DFT results

Formula & Space group & System & Method & Remark & Result \\
\hline
ScGe₂ (010) & #63 & Sc-terminated, with Ge beneath and, on the other side, terminated by 2 Ge, with Sc beneath & r2SCAN meta-GGA & - & avg. surface energy γs 1.28 J/m²; average tensile surface stress (τ11 + τ22)/2 0.2 N/m \\
LiSr₂AlSi₂ & #72 & - & r2SCAN meta-GGA & - & CIE L* 73; redness (a*) 0.00; color parameter b* -6; colour coordinate C* (CIELAB) 6 \\
KSr₄(BO₃)₃ & #40 & - & r2SCAN meta-GGA & signs depend on the cell's orientation & SHG coefficient d32 -0.76 pm/V; SHG coefficient d31 0.25 pm/V; SHG coefficient d33 0.21 pm/V \\
Cs₂ZrSe₃ & #63 & positive charge carriers (holes) & HSE06 + SOC & - & thermoelectric power (TEP) at 600 K with doping of 1e+18 per cubic centimetre 647 uV/K; thermoelectric power (TEP) at 600 K with doping of 1e+19 per cubic centimetre 449 uV/K; thermoelectric power (TEP) at 600 K with doping of 1e+20 per cubic centimetre 254 uV/K; thermoelectric power (TEP) at 600 K with doping of 1e+21 per cubic centimetre 81 uV/K \\
Ca2CuSi & P21/m & - & r2SCAN meta-GGA & - & calcium 3d density of states at the Fermi energy per eV per calcium atom 0.35; copper 3d density of states at the Fermi energy per eV per copper atom 0.061; silicon 3p density of states at the Fermi energy per eV per silicon atom 0.45 \\
ZrMoMn (103) & #74 & - & RPBE & - & RPBE adsorption energy of H -0.85 eV; OH adsorption energy (RPBE) -1.899 eV; energy of adsorption of H minus that of OH using the Hammer–Hansen–Nørskov revised PBE (RPBE) functional 1.05 eV \\
LiCaFeN₂ & #12 & - & r2SCAN meta-GGA & - & mass density 3.17 g cm⁻³; cohesive energy Ec 4.24 eV atom⁻¹ \\
AgGeSiTe₄ & #15 & - & r2SCAN+rVV10 & - & formation enthalpy -0.06 eV atom⁻¹ \\
SrLaCuTe2S & Cmcm & holes & r2SCAN + SOC & The undoped crystal's own electrons and holes change the coefficient by 10 μV/K or more up to 10¹⁸ per cm³ at 900 K, and the second set's often at heavier doping and lower temperature too. Those values hang on the gap, and on giving electrons and holes the same relaxation time. r2SCAN usually makes a gap too narrow. HSE06 gives these bands a gap of 1.07 eV & thermoelectric power (TEP) at room temperature with doping of 1e+18 per cubic centimetre 458 uV/K; thermoelectric power (TEP) at room temperature with doping of 1e+19 per cubic centimetre 271 uV/K; thermoelectric power (TEP) at room temperature with doping of 1e+20 per cubic centimetre 136 uV/K; thermoelectric power (TEP) at room temperature with doping of 1e+21 per cubic centimetre 43 uV/K \\
Ag₃AuHg₂O₈ & #2 & uniaxially strained by -1% along [100] & HSE06 hybrid DFT & - & lattice parameter a 5.923 angstrom; b 6.023 angstrom; length of lattice vector c 6.560 angstrom; mass density 9.659 g cm⁻³; mean nearest-neighbour distance 2.045 angstrom; shortest Hg nearest-neighbour distance 2.430 angstrom \\
LuYO2(O2) & Cm & - & r2SCAN meta-GGA & - & 46 component of the elastic stiffness tensor in Voigt notation 9.0 GPa \\
KMg₂Cd₂As₃ & #166 & - & HSE06 hybrid DFT & - & calculated band gap Eg 0.88 eV \\
K3Li2HgF9 & P-3m1 & - & r2SCAN meta-GGA & - & total magnetic moment per atom 0.00 μB per atom \\
SrMgIn₂Al & #119 & - & r2SCAN meta-GGA & - & interband contribution to ε2 at 0.5 eV 12; interband contribution to ε2 at 0.75 eV 18; interband contribution to ε2 at 1 eV 20; interband contribution to ε2 at 1.25 eV 22; interband contribution to ε2 at 1.5 eV 25; interband contribution to ε2 at 2 eV 31 \\
AlSiTe (0001) & #166 & - & band alignment in G0W0 (on r2SCAN's bands) & - & surface ionisation potential of the most stable crystal face from one-shot GW 5.34 eV; surface G0W0 electron affinity 3.55 eV \\
TaNb₆Zn & #200 & - & r2SCAN meta-GGA & metallic, and in good metals electrons carry most of the heat & bulk/shear modulus ratio 3.19; longitudinal elastic wave velocity (vl) 5.12 km/s; transverse sound velocity 2.41 km/s; average sound velocity 2.71 km/s; Debye characteristic temperature 309 K; minimum lattice contribution to the thermal conductivity 0.81 W m⁻¹ K⁻¹ \\
Co3Pd2Ni3 & R3m & (11-20) surface, 3.8 Å film & r2SCAN meta-GGA & - & work function 4.47 eV \\
Hg(AsF₆)F & #14 & - & r2SCAN+rVV10 & - & 46 component of the elastic stiffness tensor in Voigt notation -0.2 GPa \\
Cu₂Ga₂Te₃Se (110) & #5 & - & r2SCAN meta-GGA & - & surface formation energy 0.41 J/m² \\
C₅H₅Ag₂Cl₂NS & #14 & - & r2SCAN+rVV10 & - & N–H nearest-neighbor distance 1.03 angstrom; C–H nearest-neighbor distance 1.08 angstrom; nearest-neighbour C–C distance 1.37 angstrom; C–S nearest-neighbor distance 1.73 angstrom; H–Cl nearest-neighbor distance 2.22 angstrom; Ag–S nearest-neighbor distance 2.46 angstrom \\
Rb₂Ni(H₂P₂O₇)₂·2H₂O & #2 & - & r2SCAN+U & - & Curie-Weiss temperature θCW -0.34 K \\
YSi₃N₅ & #19 & zirconium incorporated on the yttrium sublattice (Zr_Y), under the most favorable growth conditions for the defect & r2SCAN with HSE06 band edges & - & energy of defect formation with the Fermi level at the gap centre 1.55 eV \\
Cs2RbGaBi2 & Ibam & - & r2SCAN+rVV10 shifted to the HSE06 gap & - & calculated absorption onset relative to the band gap 0.23 eV; E_onset (direct absorption, α = 10/μm) 1.52 eV; absorption coefficient at 589 nm from direct transitions 22 per μm; ideal solar cell efficiency for a 0.5 μm thick absorber with direct absorption only 17.3 % \\
PbBr3 & C2/m & - & r2SCAN+rVV10 & - & energy above hull (E_hull) 47 meV per atom; cohesive energy Ec 2.63 eV atom⁻¹; mass density 5.28 g cm⁻³; SOC-corrected formation energy -0.676 eV atom⁻¹ \\